Calculated properties

Q: What does DFT (r2SCAN) give for hexagonal Al3RuY2 [No. 194]?
A: The Y 4d PDOS per atom integrated over occupied states is 2.1, the band center ε_4d − EF of occupied Y states is -2.07 eV, the Ru 4d PDOS per atom integrated over occupied states is 7.5, the band center ε_4d − EF of occupied Ru states is -1.98 eV, the Al 3p PDOS per atom integrated over occupied states is 2.3 and the band center ε_3p − EF of occupied Al states is -2.82 eV.

Q: What does DFT (r2SCAN) give for orthorhombic In4AuPtY2 [No. 38]?
A: The Y 4d PDOS per atom integrated over occupied states is 2.1, the band center ε_4d − EF of occupied Y states is -2.49 eV, the Pt 5d PDOS per atom integrated over occupied states is 9.0, the band center ε_5d − EF of occupied Pt states is -3.60 eV, the Au 5d PDOS per atom integrated over occupied states is 9.5 and the band center ε_5d − EF of occupied Au states is -5.48 eV.

Task: estimate the DFT (r2SCAN) result for La2Pd4InAl3 [P-4m2].
Answer: In 5s PDOS per atom integrated over occupied states 1.1, band center ε_5s − EF of occupied In states -5.86 eV, In 5p PDOS per atom integrated over occupied states 2.1, band center ε_5p − EF of occupied In states -2.71 eV, Al 3p PDOS per atom integrated over occupied states 2.0 and band center ε_3p − EF of occupied Al states -2.60 eV

Q: What does DFT (r2SCAN) give for rhombohedral AlPt4Mg2Y [No. 166]?
A: The Y 4d PDOS per atom integrated over occupied states is 2.1, the band center ε_4d − EF of occupied Y states is -2.80 eV, the Pt 5d PDOS per atom integrated over occupied states is 9.2, the band center ε_5d − EF of occupied Pt states is -3.40 eV, the Al 3p PDOS per atom integrated over occupied states is 2.4 and the band center ε_3p − EF of occupied Al states is -4.49 eV.

Task: estimate the r²SCAN+rVV10 result for tetragonal Cd2Fr3Cl7 [No. 139].
Answer: Cd 4d PDOS per atom integrated over occupied states 10, occupied Cd 4d band center relative to the valence band maximum -6.57 eV, Cl 3p PDOS per atom integrated over occupied states 5.7 and occupied Cl 3p band center relative to the valence band maximum -1.05 eV

Q: What does r²SCAN+rVV10 give for orthorhombic AcPb2KCl8 [No. 47]?
A: The K 3p PDOS per atom integrated over occupied states is 6.0, the occupied K 3p band center relative to the valence band maximum is -11.00 eV, the Pb 6s PDOS per atom integrated over occupied states is 2.0, the occupied Pb 6s band center relative to the valence band maximum is -5.69 eV, the Pb 6p PDOS per atom integrated over occupied states is 1.2 and the Ac 6d PDOS per atom integrated over occupied states is 1.5.

Q: What does DFT (r2SCAN) give for triclinic Cd2P2O7·2H2O [No. 2]?
A: The O 2p PDOS per atom integrated over occupied states is 5.1 and the occupied O 2p band center relative to the valence band maximum is -2.96 eV.

Task: estimate the DFT (r2SCAN) result for triclinic LaB2O4Cl [No. 2].
Answer: O 2p PDOS per atom integrated over occupied states 4.8, occupied O 2p band center relative to the valence band maximum -3.27 eV, Cl 3p PDOS per atom integrated over occupied states 5.4 and occupied Cl 3p band center relative to the valence band maximum -1.03 eV